Computed values

LDA gives Ir5GaAl4 (space group P4/mmm) (on the lattice of Co5GaAl4) a N(E) within ~0.2 eV of E_F of 0.224 states/eV per atom.
r²SCAN predicts that IrLi6KO6 (space group R-3m, No. 166) has a m_e* of 18.00 m0.